Calculated properties

La2Pd4AuAs3 in P-4m2 was studied in r²SCAN, where its absorption of a small sphere in water (400 to 700 nm) equals 18 μm²/μm³ and its absorption of a small sphere in water (700 to 1350 nm) equals 7.6 μm²/μm³.
Bi₄Te₅S in No. 8 (at 300 kelvin) was studied in r²SCAN+rVV10, where its median speed (heat carriers along the best direction) equals 1.1 km/s and its median lifetime (heat carriers along the best direction) equals 15 ps.
Within r²SCAN with HSE06's shift, amorphous Sb58Ge5S28Se9 (remark: a learned potential made the glass; this method failed a lab check: Tauc gap, between like materials) is found to have a calculated Tauc gap of 0.434 eV.
Within r²SCAN shifted to the HSE06 gap, TiMg₂O₄ in No. 5 is found to have a refractive index at long wavelengths of 1.93, an electronic permittivity of 3.71, a refractive index at 589 nm of 1.97, a birefringence at long wavelengths of 0.038, a birefringence at 589 nm of 0.043 and a Abbe number of 31. Measurements on TiMg2O4 (cubic, Fd-3m) find a refractive index of 1.959 (at 589 nm).